Simulation summary

According to r2SCAN, a pair made of C on the O site and F on the O site in α-quartz silicon dioxide (P3221) (remark: the host may rearrange around C_O–F_O(+3); C_O–F_O(+3) may not be converged; C_O–F_O(+1) has rearranged away from the named sites) has a transition level above valence band (+3/+1) of 0.09 eV.

According to r²SCAN+rVV10 with HSE06 band edges, Ni on the Al site in Sr2AlGeP (P21/m) has a transition level above valence band (+1/0) of 0.07 eV, a transition level below conduction band (+1/0) of 0.61 eV, a transition level above valence band (0/-1) of 0.36 eV and a transition level below conduction band (0/-1) of 0.32 eV.

At the DD-RSH-CAM level, Li on the Mg site in magnesium germanium nitride (I-42d) (remark: further charges may be stable) shows a transition level above valence band (0/-1) of 1.51 eV and a transition level below conduction band (0/-1) of 3.10 eV.

According to HSE06, Ni on the Li site in rubidium lithium molybdate (Cc) has a transition level above valence band (+2/+1) of 0.57 eV, a transition level below conduction band (+2/+1) of 5.57 eV, a transition level above valence band (+1/0) of 4.10 eV, a transition level below conduction band (+1/0) of 2.03 eV, a transition level above valence band (0/-1) of 5.79 eV and a transition level below conduction band (0/-1) of 0.34 eV.

At the r²SCAN with HSE06 band edges level, Al on Sn's site in Ti3Sn7O20 (Cmmm) (site 2c at 0.5 0 0.5) (remark: further charges may be stable) shows a transition level above valence band (0/-1) of 0.58 eV and a transition level below conduction band (0/-1) of 3.13 eV.

According to HSE06, interstitial C in amorphous Ta2O5 (mean over sites) (remark: this method failed its lab check; a learned potential made the glass; often metastable) has a transition level above valence band (+1/0) of 3.69 eV, a transition level below conduction band (+1/0) of 1.20 eV, a transition level above valence band (0/-1) of 3.87 eV, a transition level below conduction band (0/-1) of 1.01 eV, a transition level above valence band (+1/-1) of 3.78 eV and a transition level below conduction band (+1/-1) of 1.11 eV.

According to HSE06, N on the Se site in cristobalite-like germanium diselenide (I-42d) (remark: further charges may be stable) has a transition level above valence band (+1/0) of 0.22 eV, a transition level below conduction band (+1/0) of 2.24 eV, a transition level above valence band (0/-1) of 0.62 eV and a transition level below conduction band (0/-1) of 1.84 eV.

According to HSE06, interstitial Hf in HfZrO4 (Cmmm) has a transition level above valence band (+4/+3) of 3.94 eV, a transition level below conduction band (+4/+3) of 1.36 eV, a transition level above valence band (+3/+2) of 3.95 eV, a transition level below conduction band (+3/+2) of 1.36 eV, a transition level above valence band (+2/0) of 4.70 eV and a transition level below conduction band (+2/0) of 0.60 eV.

At the HSE06 level, S on the O site in V2O3(SeO4)2 (C2/c) (8f (0.1, 0.11, 0.62)) shows a transition level above valence band (+4/+2) of 1.27 eV, a transition level below conduction band (+4/+2) of 2.47 eV, a transition level above valence band (+2/0) of 1.97 eV and a transition level below conduction band (+2/0) of 1.76 eV.

At the HSE06 level, N on O's site in BiCuW2O8 (P-1) (site 2i at 0.46 0.3 0.52) (remark: further charges may be stable) shows a transition level above valence band (0/-1) of 0.59 eV and a transition level below conduction band (0/-1) of 1.76 eV.

According to HSE06, a La interstitial in La3SbS6 (Cmc21) has a transition level above valence band (+3/+1) of 0.78 eV and a transition level below conduction band (+3/+1) of 1.20 eV.

According to r²SCAN with HSE06 band edges, Ta vacancy in Sr2TaN3 (C2/c) has a transition level above valence band (+3/+1) of 1.09 eV, a transition level below conduction band (+3/+1) of 2.42 eV, a transition level above valence band (+1/0) of 1.68 eV, a transition level below conduction band (+1/0) of 1.83 eV, a transition level above valence band (0/-1) of 2.55 eV and a transition level below conduction band (0/-1) of 0.96 eV.

According to DD-RSH-CAM, Cl on the O site in X1 phase yttrium monosilicate (at (0.11, 0.12, 0.94) on a 4e lattice site) (remark: further charges may be stable) has a transition level above valence band (+1/-1) of 7.07 eV and a transition level below conduction band (+1/-1) of 1.11 eV.

According to r²SCAN+rVV10 with HSE06 band edges, Ni on the Zn site in zinc telluride has a transition level above valence band (0/-1) of 1.13 eV, a transition level below conduction band (0/-1) of 1.19 eV and a transition level below conduction band (-1/-2) of 0.15 eV.

At the HSE06 level, a Cr vacancy defect in AgBiCr2O8 (I-4) (2d site at (0, 0.5, 0.75)) (remark: By its imaginary polar vibration the perfect crystal would distort at 0 K, and these numbers are for the undistorted form) shows a transition level above valence band (+2/+1) of 0.49 eV, a transition level below conduction band (+2/+1) of 2.05 eV, a transition level above valence band (-1/-2) of 1.49 eV, a transition level below conduction band (-1/-2) of 1.05 eV, a transition level above valence band (-2/-6) of 1.54 eV and a transition level below conduction band (-2/-6) of 1.00 eV.

At the HSE06 level, H at an interstitial site in Li7NbO6 (R3) (remark: The perfect crystal gains by a distortion that a defect or a carrier set off in another calculation, so it is probably unstable at 0 K, and these numbers are for the undistorted form) shows a transition level above valence band (+1/0) of 4.16 eV, a transition level below conduction band (+1/0) of 1.20 eV, a transition level above valence band (0/-1) of 4.49 eV and a transition level below conduction band (0/-1) of 0.87 eV.

At the r²SCAN+rVV10 with HSE06 band edges level, P on the S site in tungsten disulphide (P-6m2) (Wyckoff position 2h (1/3, 2/3, 0.08)) shows a transition level above valence band (0/-1) of 0.12 eV and a transition level below conduction band (0/-1) of 1.56 eV.

According to HSE06, a Zn vacancy defect in Zn4Se3S (R3m) (at (0, 0, 0.25), Wyckoff 3a) has a transition level above valence band (-1/-2) of 0.93 eV and a transition level below conduction band (-1/-2) of 1.54 eV.

According to r²SCAN with HSE06 band edges, Cl on O's site in HgCd2O3 (R-3m) (site 3b at 0 0 0.5) (remark: further charges may be stable) has a transition level above valence band (+1/0) of 1.30 eV and a transition level below conduction band (+1/0) of 0.02 eV.

According to HSE06, Mg on In's site in BaIn2Se4 (Fddd) (site 32h at 0.09 0.3 0.25) (remark: further charges may be stable) has a transition level above valence band (0/-1) of 0.30 eV and a transition level below conduction band (0/-1) of 2.37 eV.

According to r²SCAN with HSE06 band edges, Li on the Zn site in Zn2Sn2AsP3 (C2) has a transition level above valence band (0/-1) of 0.02 eV and a transition level below conduction band (0/-1) of 1.37 eV.

At the r²SCAN with HSE06 band edges level, a Mg vacancy defect in MgSn2O5 (Cmcm) shows a transition level above valence band (+1/0) of 1.57 eV, a transition level below conduction band (+1/0) of 2.03 eV, a transition level above valence band (-1/-2) of 2.63 eV and a transition level below conduction band (-1/-2) of 0.97 eV.

According to DD-RSH-CAM, Li on the Mg site in MgZn3O4 (Cm) (remark: further charges may be stable) has a transition level above valence band (0/-1) of 1.68 eV and a transition level below conduction band (0/-1) of 3.05 eV.

According to r²SCAN+rVV10 with HSE06 band edges, Te vacancy in tetradymite-type Bi2Te2Se (R-3m) (remark: further charges may be stable) has a transition level above valence band (+2/0) of 0.53 eV and a transition level below conduction band (+2/0) of 0.18 eV.